| Compound | Space group | System | Functional | Remark | Result | expt. |
|---|---|---|---|---|---|---|
| tetragonal V2CuAl | No. 123 | - | HSE06 | - | lowest optical-branch frequency at the BZ center (negative for an imaginary mode) 192.5 cm⁻¹ | - |
| trigonal RhIr2 | No. 164 | - | HSE06 | - | D(E) averaged from about 0.2 eV below to about 0.2 eV above EF 0.744 states/eV per atom; ⟨vF⟩ 7.718 10⁵ m/s | - |
| orthorhombic Zr3Fe | No. 62 | - | r2SCAN | - | computed band gap 0.00 eV | - |
| tetragonal Na5Er4Si4O16F | No. 82 | - | r2SCAN shifted to the HSE06 gap | - | ordinary refractive index at 589 nm 1.71; index of refraction along c at a wavelength of 589 nm 1.70 | - |
| tetragonal NbIr4Zn3 | No. 123 | - | r2SCAN | - | colour parameter L* 77; redness (a*) 0.00; CIE 1976 b* coordinate -5; C* (CIELAB color) 5 | - |
| tetragonal BaMg2PtGa | No. 107 | - | r2SCAN | - | Vzz(Ba) 8.54 ×10²¹ V/m²; EFG asymmetry parameter η at the Ba site 0.00; magnitude of the Ba quadrupole coupling constant 48.7 MHz; highest-frequency Ba NQR line 24.4 MHz; Vzz(Mg) -0.93 ×10²¹ V/m²; EFG asymmetry parameter η at the Mg site 0.23 | - |
| Hf3TiZn8 | P3m1 | - | r2SCAN | - | bandgap calculated with spin–orbit coupling (SOC) 0.00 eV | - |
| tetragonal B2AsN | No. 115 | - | PBEsol | without LO-TO splitting | ω_max(Γ) 837 cm⁻¹ | - |
| monoclinic SiSeS | No. 14 | hydrogen in an interstitial position | DD-RSH-CAM | - | (+1/-1) thermodynamic transition level above the valence band edge 2.44 eV; (+1/-1) thermodynamic transition level below the conduction band edge 1.97 eV | - |
| tetragonal ScInN2 | No. 129 | - | PBEsol on HSE06 bands with spin–orbit coupling | - | out-of-plane electron mobility at 300 K under in-plane strain 0.001 cm² V⁻¹ s⁻¹; μh (∥ c, 300 K) 2.916 cm² V⁻¹ s⁻¹; p-type carrier mobility at 300 K, perpendicular to the plane of applied strain 2.916 cm² V⁻¹ s⁻¹ | - |
| Na2IrH2F8 | C2/m | - | HSE06 | - | computed band gap 2.36 eV | - |
| monoclinic Sr2CaTaO6 | No. 12 | - | r2SCAN | - | magnitude of the Ca quadrupole coupling constant 1.35 MHz; highest-frequency Ca NQR line 0.282 MHz; Vzz(Ta) -4.99 ×10²¹ V/m²; EFG asymmetry parameter η at the Ta site 0.02; magnitude of the Ta quadrupole coupling constant 382 MHz; highest-frequency Ta NQR line 81.9 MHz | - |
| Ga2AsSb | I-42d | (110) surface, 6.3 Å film | HSE06 | - | computed band gap 0.62 eV | bulk GaAs0.5Sb0.5 (alloy, F-43m): band gap 0.81 eV |
| monoclinic Gd2Mo3O12 | - | - | r2SCAN+U | - | computed min. direct gap 3.65 eV | - |
| orthorhombic Ti3CO2 | No. 70 | - | PBEsol+DMFT at 600 K | - | proportion of states on the magnetic ions at the poorer edge of the DMFT band gap, defined as 0 if the gap is absent or set by a broad band 0.00 % | - |
| wurtzite CdSe | - | +0.5% biaxial strain in the (10-10) plane | BEEF-vdW | - | computed band gap 0.51 eV | unstrained CdSe (hexagonal, P63mc): band gap 1.7 eV |